{"compound": "Cu2B2Te3S", "space_group": "C2", "method": "PBEsol", "average distance from the B site to its 4 nearest neighbors [Å]": 2.201}